Computed values

With DFT (r2SCAN), we obtain for monoclinic Rh6PtGa [#12] a plasma frequency of 3.61 eV, a rms Fermi velocity of 2.47 ×10⁵ m/s, a resistivity times mean free path of 10.6 ×10⁻¹⁶ Ω m², a lowest plasma frequency of 3.19 eV, a highest plasma frequency of 3.80 eV and a resistivity times mean free path along best axis of 9.53 ×10⁻¹⁶ Ω m².

Calculations on tetragonal ScCu2Ga2 [#129] with DFT (r2SCAN) yield a plasma frequency of 5.86 eV, a rms Fermi velocity of 6.60 ×10⁵ m/s, a resistivity times mean free path of 9.83 ×10⁻¹⁶ Ω m², a lowest plasma frequency of 5.37 eV, a highest plasma frequency of 6.10 eV and a resistivity times mean free path along best axis of 8.87 ×10⁻¹⁶ Ω m².